Calculated properties

compound	symmetry	method	Au orbital magnetic moment (spin quantization axis along c) [μB]	orbital moment per Au atom (M ∥ a) [μB]
V4AuGeN2	P-6m2	r2SCAN + SOC	0.027	0.019